| crystal | space group | method | remark | result | expt. |
|---|---|---|---|---|---|
| SiI3 | R-3 | r²SCAN+D4 | - | computed electronic band gap 3.21 eV | - |
| tetragonal AlIn₂PSb₂ | I-4m2 | PET-OMAD-S (machine-learned potential) | without LO-TO splitting | maximum zone-center phonon frequency (no LO-TO splitting) 321 1/cm | - |
| trigonal Al₃NP₂ | P3m1 | DFT-LDA | - | C44 43.90 GPa; Poisson's ratio (Hill) 0.297; Vickers hardness predicted by an empirical model 7.543 GPa; longitudinal acoustic velocity (polycrystalline average) 8.108 km s⁻¹; polycrystalline shear wave velocity 4.353 km s⁻¹; elastic Debye temperature θD 568.8 K | - |
| MgO | - | GGA-PBEsol | - | Hill-averaged shear modulus GH 127.6 GPa; isotropic Young's modulus in the Voigt–Reuss–Hill (VRH) scheme 303.0 GPa; C11 300.5 GPa; C12 91.71 GPa; C44 146.0 GPa; Poisson's ratio (Hill) 0.187 | shear modulus 129.4 GPa (periclase), Young's modulus 320 GPa (cubic), C11 297.1 GPa (rock salt, single crystal, 293 K), C12 95.6 GPa (periclase), C44 155.7 GPa (rock salt, single crystal, 293 K), Poisson's ratio 0.18 (298 K) |